First-principles data

r2SCAN predicts that cubic Be13Gd (111) in Fm-3c (outermost layer half a plane of Be, subsurface half a plane of Be, half a plane of Be and 3 Be) has an outward relaxation of surface Be atoms relative to the slab center of -0.14 Å.

r2SCAN predicts that orthorhombic TlNa3F6 in Pna2_1 has a calculated minimum direct energy gap of 3.91 eV.

r2SCAN predicts that hexagonal Ag2MgSr in P6_3/mmc has a volume of 26.1 Å3/atom.

vdW-DF-cx gives rhombohedral tin sesquiselenide in R-3m a total magnetic moment per atom of 0.00 Bohr magnetons per atom.

r²SCAN+rVV10 gives monoclinic SnBiKS3 in P2_1/m an effective mass of holes at 4° to the c-axis of 0.73 m_e, a hole effective mass along [010] of 1.7 m_e and a hole effective mass at 4° from the normal to the bc plane of 11 m_e.

r2SCAN predicts that orthorhombic TaYb2NaO6 in Pmn2_1 has a μ_Yb of 0.93 μ_B.

r²SCAN+DMFT at 600 K with a fixed double counting gives tetragonal PdNi4Co4 in I4/mmm a relative DMFT spectral weight of the magnetic ions at the poorer gap edge (taken as 0 for no gap or a gap set by a wide band) of 0.00 %.

r²SCAN+rVV10 gives hexagonal Bi3Mg3La in P6_3/m a conduction-band density-of-states effective mass of 2.4 m_e, a Nc at 300 K of 9.6e+19 per cm³, a splitting between the lowest and second-lowest conduction bands of 0.00 eV, a hole effective mass of 0.26 m_e, a valence band DOS mass of 0.41 m_e and an effective density of states for holes at T = 300 K of 6.5e+18 per cm³.

r²SCAN+rVV10 gives Na(110) (Im-3m) on top of YAlO3(100) (Pnma) (remark: this method failed a lab check: work of separation) a work of separation of 0.70 J m-2.

PBEsol predicts that body-centered cubic vanadium (111) (slab thickness = 12.0 Å) has a calculated bandgap energy of 0.00 eV. In the lab, bulk V (Im-3m) shows a band gap of 0 eV (a metal, no gap).

r²SCAN+rVV10 gives orthorhombic NdAsSe in Pnma a mass per unit volume of 6.86 g/cc and an energy relative to competing phases of 26 meV/atom.

r2SCAN gives tetragonal ZnTi8 in I4/mmm a reflectance at 450 nm of 51 %, a reflectance at 550 nm of 55 %, a reflectance at 633 nm of 57 % and a reflectance at 650 nm of 58 %.

PBEsol predicts that orthorhombic TiCd2Se2S2 in Fmm2 has a heat of formation of -0.74 eV atom⁻¹.

r2SCAN gives monoclinic Ca5SrO6 in C2/m (-1.5% (001) biaxial strain, out-of-plane dimension fixed) a min. optical phonon freq. at Γ (imag. as negative) of 160.6 cm^-1, a mean electronic dielectric constant ε∞ of 3.543 and a long-wavelength index of refraction (isotropic average) of 1.882.

HSE06+D3 predicts that α-oxygen (O) (starting from the C2/c structure) has a calculated bandgap energy of 4.66 eV.

r2SCAN gives LiCo6Ni4 in P-3m1 a mass per unit volume of 8.37 g/cc, an energy relative to competing phases of 39 meV/atom, a cohesive energy (E_coh) of 4.40 eV atom⁻¹ and a DOS at the Fermi level of 0.68 per eV per atom.